First-principles data

| Formula | Symmetry | Theory | Result |
|---|---|---|---|
| Nb5V7O30 | P2, #3 | r²SCAN+rVV10 | volume of the unit cell 529.2 Å³; number of atoms in the cell 42; volume per atom 12.60 Å³ |
| yttrium hafnate (Y2Hf2O7) | C2/m, #12 | HSE06 | volume of the unit cell (Z = 2) 356.2 Å³; volume per atom 16.19 Å³ |
| CaRhCoP2 | I-4m2 | MACE-MPA-0 (machine-learned potential) | volume of the unit cell 148.8 Å³; number of formula units Z 2 |
| LaGdBi14Te16Se16 | P1 | r²SCAN+rVV10 | volume of the unit cell 1504 Å³; number of formula units Z 1 |